According to the RPA on a reaction (on r2SCAN's orbitals, with some energies from r2SCAN), TaNb2O8 [P-1] (reaction: anode_Li) (remark: from its rivals) has a mean voltage with Li down to 0.05 V by the RPA of 1.21 V.